DFT (r2SCAN) predicts that the 237Np Mössbauer spectrum of TlNpBr5 in C2/c, no. 15 has a δIS (Np, rel. to NpAl2) of 0.00 mm/s.
DFT (r2SCAN) gives the 237Np Mössbauer spectrum of Li7NpS6 in R3, no. 146 a δIS (Np, rel. to NpAl2) of -21 mm/s.